TlNO3-II (space group P31) was studied in HSE06, where its calculated Eg^dir equals 4.72 eV, its calculated fundamental gap including spin–orbit effects equals 4.52 eV and its calculated minimum direct band gap with spin-orbit coupling equals 4.57 eV.
delafossite LuAgO2 (space group R-3m) was studied in GW (G0W0@r²SCAN), where its calculated Eg^dir equals 4.65 eV, its Z_VBM equals 0.76, its QP weight at the CBM equals 0.79, its calculated fundamental gap including spin–orbit effects equals 3.89 eV and its calculated minimum direct band gap with spin-orbit coupling equals 4.59 eV.
KNaAgP (space group P2₁/m) was studied in HSE06, where its calculated Eg^dir equals 1.97 eV and its calculated fundamental gap including spin–orbit effects equals 1.49 eV.
Within HSE06, CsZnP3O9 (space group R3) is found to have a calculated Eg^dir of 7.03 eV and a calculated fundamental gap including spin–orbit effects of 7.00 eV.
AgGaO₂ (space group I-42d) was studied in HSE06, where its calculated Eg^dir equals 1.75 eV and its calculated fundamental gap including spin–orbit effects equals 1.56 eV. In the lab, AgGaO2 (β, cristobalite structure, Pna21) shows a band gap of 2.18 eV. In the lab, AgGaO2 (β, cristobalite type) shows a band gap of 2.18 eV.
CsRb2Np3O12 (space group R-3m) was studied in r2SCAN, where its calculated Eg^dir equals 1.23 eV and its calculated fundamental gap including spin–orbit effects equals 0.81 eV.
K3CeU2Se6 (space group C2/m) was studied in HSE06, where its calculated Eg^dir equals 1.02 eV.
RaHfO3 (space group Pm-3m) was studied in HSE06, where its calculated Eg^dir equals 5.25 eV.
AlThTaO6 (space group P212121) was studied in HSE06, where its calculated Eg^dir equals 5.45 eV, its crystallographic density Dx equals 8.27 g/cc and its energy relative to competing phases equals 76 meV atom⁻¹.
MgRhF₆ (space group C2/m) was studied in HSE06, where its calculated Eg^dir equals 2.19 eV.
Within HSE06, Fe₁₆Al₆GeO₃₂ (space group P1) is found to have a calculated Eg^dir of 1.10 eV.
Te2O3F2 (space group P-1) was studied in HSE06, where its calculated Eg^dir equals 4.81 eV, its calculated fundamental gap including spin–orbit effects equals 4.59 eV and its calculated minimum direct band gap with spin-orbit coupling equals 4.73 eV.